Computed values

crystal & symmetry & theory & result \\
\hline
InGa3Al2As6 & Cm & SevenNet-0 (machine-learned potential) & volume of the conventional unit cell (Z = 2) 591.2 Å³ \\
Nb$_2$V$_3$Al & No. 166 & PET-OMat-S (machine-learned potential) & volume of the conventional unit cell (hexagonal axes) 277.2 Å³; number of formula units Z 3 \\